Calculated properties

| Formula | Space group | Functional | Result |
|---|---|---|---|
| Ba8ZnN2 | C2/m | r²SCAN+rVV10 | cell volume V 1152 Å³; number of atoms in the cell 22 |
| monoclinic TaSi$_4$C$_5$ | Cm | HSE | cell volume V 221.6 Å³; number of formula units Z 2 |